Simulation summary

formula	space group	theory	CIELAB lightness L*	colour parameter a*	yellowness (b*)	chroma C*
Au$_{4}$CeSi$_{2}$	Cmmm	r2SCAN meta-GGA	77	0.00	4	4
SmPd2Si	Pnma	r2SCAN meta-GGA	78	-2	8	8
Ga$_{2}$In$_{2}$Ca	I4/mmm	r2SCAN meta-GGA	85	-2	1	3
BiMg$_{2}$	I4/mmm	r2SCAN meta-GGA	79	2	-1	3
Ga$_{3}$RhBa$_{2}$	P6$_{3}$/mmc	r2SCAN meta-GGA	71	5	-1	6
Ag$_{2}$PdCa$_{3}$	Cmmm	r2SCAN meta-GGA	88	-2	16	16
NaFr$_{2}$I	P4/mmm	r2SCAN+rVV10	64	0.00	34	34
Rh$_{10}$BP$_{4}$	R$\bar{3}$m	r2SCAN meta-GGA	76	1	-1	2
Mn$_{2}$LuGe$_{2}$	I4/mmm	r2SCAN meta-GGA	73	0.00	-1	1
Ga$_{2}$Pt$_{2}$Pd	R$\bar{3}$m	r2SCAN meta-GGA	80	1	16	16
ZnMgLa	Pmma	r2SCAN meta-GGA	86	-1	5	5
ZrTiNi2	Amm2	r2SCAN meta-GGA	78	0.00	1	1
BaCa5Ag6	Cmmm	r2SCAN meta-GGA	77	-5	0.00	5
TlCd$_{3}$Ba$_{4}$	I4/mmm	r2SCAN meta-GGA	83	-2	1	2
InZn$_{6}$Ca$_{2}$	P$\bar{3}$m1	r2SCAN meta-GGA	89	0.00	6	6
W$_{2}$BaP$_{2}$	I4/mmm	r2SCAN meta-GGA	72	0.00	-3	3
Ag$_{2}$Mg$_{10}$La	Fmmm	r2SCAN meta-GGA	88	3	3	4
InRhCoNb	F$\bar{4}$3m	r2SCAN meta-GGA	80	-1	2	2
Al$_{3}$CuLa$_{2}$	Fmmm	r2SCAN meta-GGA	75	0.00	-1	1
ZnNb$_{5}$	Cmmm	r2SCAN meta-GGA	83	0.00	6	6
Ga$_{8}$Ag$_{2}$Cu$_{3}$	P2/m	r2SCAN meta-GGA	90	0.00	0.00	0.00
AuCu$_{2}$Pt$_{2}$	Cmmm	r2SCAN meta-GGA	85	0.00	5	5
AuSn2GeTe4	P2/m	r2SCAN+rVV10	86	0.00	-2	2
Ru$_{5}$CoV$_{4}$	P4/mmm	r2SCAN meta-GGA	83	1	-2	2